Simulation summary

Task: estimate the PET-MAD-S 1.6 (machine-learned potential) result for hexagonal ZrSi₂C₃ [#186].
Answer: conventional cell volume 147.6 Å³ and number of atoms in the cell 12

Task: estimate the PBEsol result for hexagonal TaSnSe₂ [#187].
Answer: conventional cell volume 91.53 Å³, number of atoms in the cell 4 and volume per atom 22.88 Å³

Q: What does LDA give for orthorhombic Ta₅Pd [#65]?
A: The conventional cell volume is 200.7 Å³ and the number of atoms in the cell is 12.

Task: estimate the PET-OMat-S (machine-learned potential) result for tetragonal Ba₂TiRuO₆ [#123].
Answer: conventional cell volume 131.6 Å³, number of atoms in the cell 10 and volume per atom 13.16 Å³

Task: estimate the PBEsol result for hexagonal niobium diboride [#194].
Answer: conventional cell volume (12 atoms) 116.6 Å³ and volume per atom 9.717 Å³

Q: What does LDA give for orthorhombic TiSn₂GeO₈ [#35]?
A: The conventional cell volume (24 atoms) is 256.7 Å³ and the volume per atom is 10.70 Å³.

Q: What does r2SCAN give for Zr4Au2C3 [P-3m1]?
A: The conventional cell volume is 140.0 Å³ and the number of formula units Z is 1.

Task: estimate the r2SCAN+D4 result for (PCl3)(PIBr2Cl2) [Cm].
Answer: conventional cell volume 698.8 Å³ and number of formula units Z 2

Q: What does r2SCAN give for Ti2SiGe3 [Pc]?
A: The conventional cell volume (12 atoms) is 184.4 Å³.

Q: What does MACE-MPA-0 (machine-learned potential) give for cubic dicesium tin hexaiodide [#225]?
A: The conventional cell volume (36 atoms) is 1734 Å³.

Q: What does PBE+U give for orthorhombic Ag₂FeAs₂O₇ [#74]?
A: The conventional cell volume is 784.3 Å³ and the number of atoms in the cell is 48.

Q: What does PBEsol give for orthorhombic Bi₂TeO₆ [#41]?
A: The conventional cell volume (36 atoms) is 486.9 Å³.

Task: estimate the r2SCAN+rVV10 result for molybdenite (moly disulfide) [#194].
Answer: conventional cell volume (Z = 2) 109.3 Å³

Task: estimate the HSE06 result for tetragonal Ti₃Co₂Cu [#123].
Answer: conventional cell volume 79.44 Å³, number of formula units Z 1 and volume per atom 13.24 Å³

Task: estimate the r2SCAN result for PdPtGeSi [Pmc21].
Answer: conventional cell volume 125.2 Å³ and number of atoms in the cell 8

Q: What does MACE-MPA-0 (machine-learned potential) give for SnPTe3 [P21/c]?
A: The conventional cell volume is 654.7 Å³ and the number of atoms in the cell is 20.

Q: What does PBEsol give for monoclinic ordered Ga₀.₄Al₀.₆Sb [#8]?
A: The conventional cell volume is 580.7 Å³ and the number of atoms in the cell is 20.

Q: What does LDA give for TaNb7N8 [Fmm2]?
A: The conventional cell volume is 674.0 Å³ and the number of formula units Z is 4.

Q: What does PBEsol give for YBaCuCrO5 [P4mm]?
A: The conventional cell volume is 111.5 Å³ and the number of formula units Z is 1.

Task: estimate the r2SCAN result for monoclinic Ni₂In₉ [#10].
Answer: conventional cell volume 251.1 Å³ and number of atoms in the cell 11

Task: estimate the r2SCAN result for MgPd16Si15 [Cm].
Answer: conventional cell volume (Z = 2) 951.0 Å³

Task: estimate the PBE result for In2AlAs3 [P3m1].
Answer: conventional cell volume 329.5 Å³, number of formula units Z 2 and volume per atom 27.46 Å³

Q: What does r2SCAN+rVV10 give for NaInTe2 [Ibam]?
A: The conventional cell volume is 495.2 Å³ and the number of atoms in the cell is 16.

Q: What does r2SCAN give for cubic ordered Al₀.₇₅Ga₀.₂₅As [#215]?
A: The conventional cell volume (8 atoms) is 183.5 Å³ and the volume per atom is 22.94 Å³.

Q: What does r2SCAN+U give for orthorhombic CoFeO₂(OH)₂ [#43]?
A: The conventional cell volume is 517.8 Å³ and the number of atoms in the cell is 64.

Q: What does PBEsol give for orthorhombic Y₃TaS₇ [#63]?
A: The conventional cell volume (44 atoms) is 985.3 Å³.

Task: estimate the PBEsol result for monoclinic CrFe₅C₃ [#10].
Answer: conventional cell volume 165.2 Å³ and number of atoms in the cell 18

Q: What does GFN1-xTB (tight binding) give for cubic ordered Sn₀.₁₂₅Ge₀.₈₇₅ [#215]?
A: The conventional cell volume is 201.4 Å³ and the number of atoms in the cell is 8.

Task: estimate the HSE06 result for HgCd3STe3 [P3m1].
Answer: conventional cell volume 262.1 Å³ and number of formula units Z 1

Task: estimate the PBE result for W2MoSe9 [Cmmm].
Answer: conventional cell volume 787.9 Å³, number of atoms in the cell 24 and volume per atom 32.83 Å³

Task: estimate the r2SCAN result for monoclinic ZnIn₅Ga [#15].
Answer: conventional cell volume (Z = 4) 672.3 Å³

Q: What does MACE-MPA-0 (machine-learned potential) give for LaTlSSe [R3m]?
A: The conventional cell volume (hexagonal axes, Z = 3) is 377.7 Å³ and the volume per atom is 31.47 Å³.